Calculated properties

r2SCAN gives the 99Ru Mössbauer spectrum of Ru5TiV4 (space group #123) an average isomer shift relative to Ru metal of 0.06 mm/s.